Task: estimate the r2SCAN result for Mn2AlB2 MAB phase.
Answer: d_max from Mn to its first coordination shell 2.159 angstrom